With SCAN, we obtain for MgRhVO4 (Imma, no. 74) a volume of 10.8 A^3/atom. With optB88-vdW, we obtain for Al3BN2P2 (P-4m2, no. 115) a lowest Γ-point phonon frequency excluding acoustic modes (imaginary reported as negative) of 176.9 1/cm. Calculations on Ni5SnAs (P4/mmm, no. 123) with r²SCAN yield a (ρλ)_max (worst transport axis) of 12.5 ×10⁻¹⁶ Ω m². Calculations on TiV2O6 (Amm2, no. 38) with r2SCAN+U yield a volume of 10.1 A^3/atom. Calculations on TmNi2Si2 (I4/mmm, no. 139) with r²SCAN yield a L* (CIELAB colour) of 71, a CIELAB a* of 6, a CIELAB yellow-blue coordinate b* of 6 and a colour coordinate C* (CIELAB) of 9. Calculations on GaUF6 (Fm-3m, no. 225) with r2SCAN+U yield a splitting between the lowest CB and the next like-spin CB of 0.00 eV, a m_h* of 4.9 m_0, a hole density-of-states effective mass of 9.1 m_0, an effective valence band density of states (300 K) of 6.9e+20 cm⁻³ and a separation of the two highest valence bands in the VBM spin channel of 0.01 eV. With r2SCAN and r2SCAN+rVV10, we obtain for ZnAlSbTe (R3m) a static k value of 11.1. With r²SCAN, we obtain for LaRhPdIn2 (P4/nmm, no. 129) an interband ε_2 at 0.5 eV of 87, an interband ε_2 at 0.75 eV of 47, an interband ε_2 at 1 eV of 40, an interband ε_2 at 1.25 eV of 23, an interband ε_2 at 1.5 eV of 18 and an interband ε_2 at 2 eV of 14. Calculations on BaMg2Ag2Sn2 (R-3m, no. 166) with HSE06 yield a calculated electronic band gap of 0.00 eV. With r²SCAN, we obtain for Ba3Ir4Zn4 (I-43m, no. 217) a NN Ir–Zn separation of 2.51 angstrom and a NN Ba–Zn separation of 3.25 angstrom. Calculations on Mg4In2Ga3 (C2/m) with r²SCAN yield an ε_1 at 633 nm of -35 and an imaginary part of the relative permittivity at 633 nm of 23. Calculations on niobium triselenide (P2_1/m, no. 11) (non-spin-polarized) with r2SCAN+rVV10 yield an enthalpy of formation of -0.78 eV atom⁻¹.